Calculated properties

DFT (r2SCAN) predicts that ZrNbMo (#74) has a ΔHf of -0.1 eV per atom.
optB88-vdW predicts that ScTlF6 (#148) (remark: doubtful: it includes the strain energy of another functional's geometry) has a ΔHf of -3.0 eV per atom.
rev-vdW-DF2 gives As2Te5 (#12) a ΔHf of 0.1 eV per atom.
DFT (LDA) gives Ni2NbAl (Fm-3m) a ΔHf of -0.5 eV per atom.
DFT (r2SCAN) predicts that Mo2C (#162) has a ΔHf of -0.1 eV per atom. Measurements on Mo2C (phase not stated) find a formation enthalpy of -10.9 kcal/mol (298 K).
DFT (r2SCAN) predicts that YNiZn4 (#51) has a ΔHf of -0.3 eV per atom.
DFT-PBEsol predicts that MgCuSSe (R3m) has a ΔHf of -0.6 eV per atom.
r2SCAN+rVV10 predicts that IrTe2S6 (#12) has a ΔHf of -0.1 eV per atom.